First-principles data

r2SCAN+D3(BJ) predicts that NbSnSe4 (No. 12) has a cell volume of 296.6 Å³, a number of atoms in the cell of 12 and a volume per atom of 24.72 Å³.
r2SCAN gives CuSc2O4 (No. 19) a cell volume of 320.0 Å³ and a number of formula units Z of 4.
r2SCAN+rVV10 gives LiAg2TaTe4 (No. 111) a cell volume (Z = 1) of 238.6 Å³ and a volume per atom of 29.82 Å³.
AM05 predicts that Ru2Al7 (No. 162) has a cell volume (9 atoms) of 132.2 Å³ and a volume per atom of 14.69 Å³.